[r²SCAN+rVV10] C12H18N2O2 (space group C2/c): electron effective mass at 3° from the a axis = 8.1 m_0, electron effective mass along b = 11 m_0, electron effective mass at 3° from the normal to the ab plane = 23 m_0
[r²SCAN+rVV10] C11H12F2O4 (space group C2): Pugh's ratio B/G = 1.97, longitudinal speed of sound = 3.85 km/s, transverse sound velocity = 2.12 km/s, average sound velocity = 2.36 km/s, T_Debye = 342 K, minimal lattice thermal conductivity (k_min) = 1.1 W/mK
[r²SCAN] ZrGaNi6 (space group P4/mmm): B0 = 194 GPa
[r²SCAN] BaGe6N8 (space group Imm2), calculated at 600 K: frequency below which phonons contribute 50% of κL = 65 cm^-1, frequency below which phonons contribute 90% of κL = 233 cm^-1
[r²SCAN] YPt2Si2 (space group Fmmm): Drude plasma frequency = 5.06 eV, RMS Fermi velocity = 6.65 ×10⁵ m/s, interconnect figure of merit ρλ = 14.0 ×10⁻¹⁶ Ω m², minimum unscreened plasma frequency = 3.82 eV, ħω_p (max) = 6.04 eV, ρλ along the most favorable axis = 9.98 ×10⁻¹⁶ Ω m²
[GGA-PBEsol] wüstite (FeO): heat of formation = -0.9 eV/atom [experiment: formation enthalpy -272 kJ/mol]
[GGA-PBEsol] BaCaPd4Zn4 (space group Cmmm): avg. distance from Ba to its 16 NNs = 3.366 angstrom
[r²SCAN] Mg2Rh5PdB2 (space group P4/mbm): Rh 4d projected DOS at the Fermi level (states/eV per Rh atom) = 0.83, Pd 4d projected DOS at the Fermi level (states/eV per Pd atom) = 1.27, B 2p projected DOS at the Fermi level (states/eV per B atom) = 0.15
[r²SCAN] Cu3Zn(P2O7)2 (space group P21/c): ∂Eg/∂p = -33.9 meV/GPa, calculated change in band gap per unit volumetric strain = 1.62 eV, calculated dE_g^dir/d ln V = 1.67 eV, d(log moment)/d(log volume) = -0.03, bulk modulus under hydrostatic loading = 47.7 GPa
[r²SCAN] BaBi6O4(PO4)4 (space group P-1): shear modulus G = 35.9 GPa, Young's modulus (Y) = 90.5 GPa, Poisson's ratio = 0.26, calculated density = 7.00 g/cm³, bulk modulus under hydrostatic loading = 62.3 GPa, AU = 0.82
[r²SCAN] MgNbNiIr (space group F-43m): Nb 4d projected DOS at the Fermi level (states/eV per Nb atom) = 0.086, Ni 3d projected DOS at the Fermi level (states/eV per Ni atom) = 0.13, Ir 5d projected DOS at the Fermi level (states/eV per Ir atom) = 0.052
[optPBE-vdW] LaCoPoO6 (space group P312), (11-20) surface, 10.4 Å film: net magnetic moment μ = 0.1 μB/atom